With PBEsol, we obtain for V3NP (I4/mcm) a volume of the conventional unit cell of 222.3 Å³ and a number of atoms in the cell of 20.